Cu2 Mg7 Ni2 [C2/m] by DFT-r2SCAN -> intraband plasma frequency 4.86 eV, rms Fermi velocity ⟨v_F²⟩^(1/2) 6.16 ×10⁵ m/s, product of resistivity and mean free path 13.9 ×10⁻¹⁶ Ω m², minimum plasma frequency 3.77 eV, largest intraband plasma frequency 5.42 eV, ρλ along the most favorable axis 11.3 ×10⁻¹⁶ Ω m²
Au1 Mg1 Pd2 [Fm-3m], 197Au Mössbauer resonance by DFT-r2SCAN -> Au quadrupole splitting 0.00 mm/s
Be2 Cl6 Te7 [Pnnm] by r2SCAN+rVV10 -> calculated minimum direct band gap 1.67 eV, calculated fundamental gap including spin–orbit effects 1.19 eV
Ca2 O6 Ru1 Zn1 [I4/m] by DFT-PBEsol -> E_form -1.90 eV atom⁻¹
Ba4 Cd1 Sn8 Tl1 Zn6 [I-42m] by DFT-r2SCAN -> cell volume per atom 26.9 Å³ per atom
Cd3 Mg3 Se8 Zn2 [P-4], neutral point defect V_Mg (site 2 of 2), 32-atom cell, from the pure elements by DFT-PBEsol (remark: doubtful) -> formation energy E_f 4.66 eV
Ga2 Ge1 Y1 [P4/mmm] by DFT-r2SCAN -> calculated bandgap energy 0.00 eV
TaC [P63/mmc], (10-12) surface by DFT-r2SCAN -> surface energy γ 2.58 J m⁻² [experiment: TaC (phase not stated): mean surface energy 1.29 J/m² (1373 K)]
Ru1 Si1 Zr1 [Pnma], +1.2% uniaxial strain along [001] by SevenNet-0 (machine-learned potential) -> strain energy 0.626 meV atom⁻¹, σ_uniaxial (tensile > 0) 1.003 GPa
cubic InSb(110) on top of cubic YNiBi(110), fit 2 by r2SCAN+rVV10 with HSE06 band edges -> ΔEv (InSb relative to YNiBi) -0.337 eV, ΔEc (InSb relative to YNiBi) -0.468 eV
La2 Pd1 Pt1 Zn4 [Amm2] by DFT-r2SCAN -> elastic stiffness C44 6.4 GPa, elastic stiffness C55 26.2 GPa, elastic stiffness C66 51.7 GPa
tephroite (manganese orthosilicate), at 300 K by r2SCAN+U -> lattice component of thermal conductivity (κl) 3.9 W/(m K), isotopically pure lattice thermal conductivity 3.9 W/(m K), lattice contribution to the thermal conductivity with 100 nm grains 2.9 W/(m K), lattice thermal diffusivity 1.5 mm²/s, volumetric heat capacity at constant volume 2.60 MJ/(m³ K), mode-heat-capacity-weighted average anharmonic linewidth as a percentage of frequency 3.0